Simulation summary

Na2UO4 (Pbam), (100) surface, 11.4 Å film by HSE06 -> calculated band gap 3.59 eV
orthorhombic K2AgZnBr5 (Cmc2_1) by r2SCAN+rVV10 -> calculated band gap 2.51 eV
hexagonal Ce3CuSnS7 (P6_3) by HSE06 -> calculated band gap 2.77 eV
ScAl3N4 (Cm) by HSE06 -> calculated band gap 5.03 eV